Be₃AlH₉ (space group Cc) by r2SCAN meta-GGA => energy above hull 30 meV/atom, cohesive energy 2.82 eV/atom, density 0.95 g/cm³
Na₂TlPuBr₆ (space group R3) by r²SCAN+rVV10 => nearest neighbours (Pu–Br) 2.88 Å, nearest neighbours (Na–Br) 2.89 Å, nearest neighbours (Tl–Br) 3.20 Å
Hf₃Te₂ (space group I4/mmm) by Eliashberg theory (on r²SCAN's linear response, with PBEsol's spin-orbit correction) => Sommerfeld coefficient γ in r2SCAN, with any correction for spin-orbit coupling 5.87 mJ/(mol K²), superconducting temperature by anisotropic Eliashberg theory in r2SCAN, with any correction for spin-orbit coupling 0.4 K, electron-phonon coupling λ 0.38, superconducting temperature by isotropic Eliashberg theory 0.0 K, product of λ and the phonons' mean square energy in r2SCAN, with any correction for spin-orbit coupling 43 meV², logarithmic mean energy of the phonons that couple in r2SCAN, with any correction for spin-orbit coupling 8.6 meV
Ca₃N₂ (space group Pbcn) by r2SCAN meta-GGA => electron density of states mass 0.30 m_e, effective density of conduction states at 300 K 4.2e+18 per cm³, distance to the next conduction band 1.11 eV, hole mass 4.8 m_e, hole density of states mass 8.8 m_e, effective density of valence states at 300 K 6.6e+20 per cm³